Calculated properties

At the r²SCAN level, Zr3Cu4Si4 (Immm, no. 71) shows a Cv (T = 50 K) of 52 J/(mol K), a Cv (T = 100 K) of 139 J/(mol K), a Cv (T = 200 K) of 220 J/(mol K), a Cv (T = 298 K) of 246 J/(mol K), a Cv (T = 600 K) of 267 J/(mol K) and a Cv (T = 1000 K) of 272 J/(mol K).
At the r²SCAN level, KBPO4F (Cc) shows a Cv (T = 50 K) of 25.6 J/(mol K), a Cv (T = 100 K) of 55.2 J/(mol K), a Cv (T = 200 K) of 95.2 J/(mol K), a Cv (T = 298 K) of 123.2 J/(mol K), a Cv (T = 600 K) of 168.0 J/(mol K) and a Cv (T = 1000 K) of 186.4 J/(mol K).
According to r²SCAN, YAg2F5 (Pnma) has a Cv (T = 50 K) of 60.0 J/(mol K), a Cv (T = 100 K) of 112.8 J/(mol K), a Cv (T = 200 K) of 163.2 J/(mol K), a Cv (T = 298 K) of 180.8 J/(mol K), a Cv (T = 600 K) of 194.4 J/(mol K) and a Cv (T = 1000 K) of 197.6 J/(mol K).
According to r²SCAN, A15 Mo3Si (Pm-3n, no. 223) has a Cv (T = 50 K) of 11.6 J/(mol K), a Cv (T = 100 K) of 45.6 J/(mol K), a Cv (T = 200 K) of 78.8 J/(mol K), a Cv (T = 298 K) of 89.6 J/(mol K), a Cv (T = 600 K) of 97.2 J/(mol K) and a Cv (T = 1000 K) of 98.8 J/(mol K). Experimentally, it has a heat capacity of 22.23 cal/(mol K) (298 K).
At the r²SCAN+rVV10 level, C7H7NO6Zn (C2/c, no. 15) shows a Cv (T = 50 K) of 46 J/(mol K), a Cv (T = 100 K) of 106 J/(mol K), a Cv (T = 200 K) of 183 J/(mol K), a Cv (T = 298 K) of 242 J/(mol K), a Cv (T = 600 K) of 370 J/(mol K) and a Cv (T = 1000 K) of 447 J/(mol K).
At the r²SCAN level, Na5Sn2 (R-3m) shows a Cv (T = 50 K) of 83.3 J/(mol K), a Cv (T = 100 K) of 137.9 J/(mol K), a Cv (T = 200 K) of 163.8 J/(mol K), a Cv (T = 298 K) of 169.4 J/(mol K), a Cv (T = 600 K) of 173.6 J/(mol K) and a Cv (T = 1000 K) of 174.3 J/(mol K).
According to r²SCAN, BiScO4 (Cmmm) has a Cv (T = 50 K) of 16.2 J/(mol K), a Cv (T = 100 K) of 46.2 J/(mol K), a Cv (T = 200 K) of 92.4 J/(mol K), a Cv (T = 298 K) of 116.4 J/(mol K), a Cv (T = 600 K) of 139.8 J/(mol K) and a Cv (T = 1000 K) of 145.8 J/(mol K).
According to r²SCAN, LaNi2As2 (P4/nmm) has a Cv (T = 50 K) of 39.0 J/(mol K), a Cv (T = 100 K) of 84.5 J/(mol K), a Cv (T = 200 K) of 112.0 J/(mol K), a Cv (T = 298 K) of 118.5 J/(mol K), a Cv (T = 600 K) of 123.0 J/(mol K) and a Cv (T = 1000 K) of 124.0 J/(mol K).